crystal; symmetry; system; theory; remark; result
Sc11Rh4Ga9; Cmmm; -; r²SCAN; -; "Sc–Rh nearest-neighbor distance 2.57 angstrom; Rh–Ga nearest-neighbor distance 2.72 angstrom; Sc–Ga nearest-neighbor distance 2.89 angstrom"
Sr3AgSbO6; R-3c; calculated at 600 K; r²SCAN; -; "frequency at 50% cumulative lattice thermal conductivity 64 1/cm; frequency at 90% cumulative lattice thermal conductivity 268 1/cm"
SrSb2F12; P-1; interstitial H; HSE; further charges may be stable; "charge-state transition level (−1/+1) referenced to the VBM 5.18 eV; charge-state transition level (−1/+1) under the CBM 2.06 eV"
YMgIr4; F-43m; -; r²SCAN; -; "mean Y Bader volume 13.8 Å3; mean Mg Bader volume 6.0 Å3; mean Ir Bader volume 20.8 Å3"
Ba2In2O5; Ima2; oxygen self-interstitial, at the chemical potential limit most favorable to the defect; r2SCAN with HSE06 band edges; further charges may be stable; formation energy (EF = Eg/2) 0.74 eV
I4/mcm Zr2Si(101) on Cmcm Zr3AlN(021); -; -; r2SCAN+rVV10; -; "interface separation energy 3.30 J m-2; minimum distance across the interface d_min 2.48 angstrom; contact potential -0.73 eV"
Sb replacing P at the interface between In0.5Al0.5P and the In0.5Ga0.5P(001) substrate; -; 0.78×10¹⁴ atoms/cm²; r²SCAN; -; "interfacial segregation energy relative to bulk In0.5Ga0.5P 0.00 eV; interfacial segregation energy relative to bulk In0.5Al0.5P -0.19 eV; band offset shift (In0.5Al0.5P − In0.5Ga0.5P) 0.00 eV"
(110)-oriented YCo3 surface; Cmcm; -; r²SCAN; -; E_surf 1.60 J m-2
ZrSnPtS6; P3m1; -; PET-MAD-S 1.6+D3(BJ) (machine-learned potential); -; lowest optical-branch frequency at the BZ center (negative for an imaginary mode) 27.93 1/cm
MnPuCl6; C2/m; -; r2SCAN+U+rVV10; -; "principal EFG component Vzz at the Mn site 2.54 ×10²¹ V/m²; EFG asymmetry (Mn) 0.29; magnitude of the Mn quadrupole coupling constant 20.3 MHz; position of the highest-frequency peak in the manganese NQR spectrum 5.99 MHz"
Gd2O2Se; P-3m1; -; r²SCAN; -; energy offset ΔE to the next same-spin valence band 0.00 eV
In2SnSe; I-42d; holes in the valence band; r2SCAN with spin–orbit coupling; The undoped crystal's own electrons and holes change the coefficient by 10 μV/K or more up to 10¹⁹ per cm³ at 300 K, up to 10²⁰ at 600 K and up to 10²⁰ at 900 K, and the second set's often at heavier doping and lower temperature too. Those values, of which some even have their sign reversed, hang on the gap, and on giving electrons and holes the same relaxation time. r2SCAN can close a real gap; "Seebeck coefficient S at T = 900 K and doping concentration 1e+18 cm⁻³ -63 uV/K; Seebeck coefficient S at T = 900 K and doping concentration 1e+19 cm⁻³ -34 uV/K; Seebeck coefficient S at T = 900 K and doping concentration 1e+20 cm⁻³ 186 uV/K; Seebeck coefficient S at T = 900 K and doping concentration 1e+21 cm⁻³ 152 uV/K"
PbSi6CGe6; R3m; -; GGA-PBEsol; -; ΔEf 0.31 eV/atom
Ba2PtZrO6; Fm-3m; Pt on Zr's site; r2SCAN with HSE06 band edges; further charges may be stable; "ZPL energy for hole capture by the -1 charge state 1.99 eV; reorganization energy for hole capture by the q = -1 defect 0.38 eV; mean phonon energy of the q → q + 1 hole-capture transition with q = -1 63 meV; lower bound to the Huang-Rhys S factor for hole capture at a centre in charge state -1 6.0; photoluminescence peak energy for radiative recombination of a valence-band hole with the defect in charge state -1 1.61 eV"
RhC6N6H3; P-31m; +2.4% biaxial strain in the (0001) plane; HSE; -; atomic volume 14.1 Å³ per atom
SrFeF6; R-3m; -; r2SCAN+U; -; net magnetic moment μ 0.50 μB per atom